Computed values

crystal; symmetry; method; remark; magnetization M [Bohr magnetons per atom]
CaNiSnN₂; P2₁/m, No. 11; r2SCAN; the magnetic order is undecided; 0.13